Ba₃Zr₃O₆N₂ (C2/m, no. 12) / r2SCAN+rVV10 / decomposition energy ΔEd (compound minus competing phases) 29 meV per atom
ZnSc₂S₄ (Fd3̄m, no. 227) / r2SCAN+rVV10 / V/N 20.4 Å³ per atom
tetragonal mercuric oxide / r2SCAN+rVV10 / lowest principal plasma energy 2.11 eV / solar absorptivity of a planar surface 71 % / −ε′/ε″ (633 nm) 0.00 / spectral reflectance at 633 nm 30 % / visible light transmittance of a film 10 nm thick 52 % / variation of reflectance R with polarisation at 633 nm 1 points
U₂AsN₂ (P3̄m1, no. 164) / DFT (r2SCAN) / shear modulus μ 78 GPa / elastic modulus (E) 197 GPa
ZnCd3Se4 (Cm) / DFT-PBEsol / average distance between Cd and its 4 nearest neighbours 2.627 Å / average distance between Zn and its 4 nearest neighbours 2.483 Å
ordered Cd₀.₂₅Zn₀.₇₅O (P4̄3m, no. 215) / SevenNet-l3i5 (machine-learned potential) / longitudinal sound speed in the polycrystalline material 5.315 km s⁻¹ / S-wave velocity of the polycrystalline material 2.304 km s⁻¹ / Debye temperature from elastic constants 325.8 K
ordered NaBr₀.₇₅Cl₀.₂₅ (Pm3̄m, no. 221) / DFT-PBEsol / volumetric mass density 3.054 g/cm³ / average nearest-neighbor distance 2.922 Å / a 5.844 Å / average distance between Cl and its 6 nearest neighbours 2.922 Å / average distance between Br and its 6 nearest neighbours 2.922 Å
ScAuGe (P63mc) / SCAN (remark: doubtful) / density of states within about 0.2 eV of the Fermi energy 0.135 states/eV per atom
Ba2ZnPN (P21/m) / DFT (r2SCAN) / formation enthalpy -0.91 eV per atom
KPt2As2 (P4/nmm) / DFT (r2SCAN) / calculated bandgap 0.00 eV
Tb₂MgPd (Fm3̄m, no. 225) / a learned potential, quasi-harmonic to first order, on a structure that the potential relaxed and DFT didn't / mean linear thermal expansivity at room temperature calculated with a machine-learned force field (MLFF) 22.7 ×10⁻⁶ K⁻¹ / MLIP-predicted mode-averaged Gruneisen parameter at room temperature 2.67 / thermal pressure coefficient αK_T at room temperature (MLIP) 4.55 MPa/K / linear thermal expansion coefficient along the a axis at room temperature from a machine-learning potential 22.7 ×10⁻⁶ K⁻¹ / MLIP-predicted axial thermal expansion coefficient αb at room temperature 22.7 ×10⁻⁶ K⁻¹ / thermal expansion coefficient along the c axis at room temperature from a machine-learned potential 22.7 ×10⁻⁶ K⁻¹
beta-stannous fluoride (P2₁2₁2₁, no. 19) / r2SCAN+rVV10 / total magnetic moment per atom 0.00 μB per atom